Simulation summary

We ran AFQMC on cohesion (with the RPA's size correction) on NaMgPS4 [I-4, #82] and found that its AFQMC atomization energy per atom is 3.57 eV atom⁻¹ and its fraction of the cohesive energy due to electron correlation is 40 %.